DFT results

Calculations on the tetragonal MgGeAs2 (100)/tetragonal CdGeAs2 (100) heterojunction, lattice match 2 with r²SCAN+rVV10 with HSE06 band edges (remark: not checked against measurements) yield a ΔE_v (film relative to the substrate) of -0.43 eV and a ΔE_c (film relative to the substrate) of 0.63 eV.

Calculations on CaCu2BS4 in I-42m with r2SCAN yield a ⟨ε_2^inter⟩ (800–2500 nm) of 7.7.